{"formula": "Ba3InAs3", "sg": "Cmce", "xc": "r2SCAN+rVV10", "n-type DOS effective mass [m₀]": 0.58, "300 K effective density of conduction-band states NC [cm⁻³]": 1.1e+19, "ΔE to next CB [eV]": 0.40, "hole effective mass mp* [m₀]": 0.84, "hole DOS mass mdh [m₀]": 1.2, "NV (300 K) [cm⁻³]": 3.2e+19}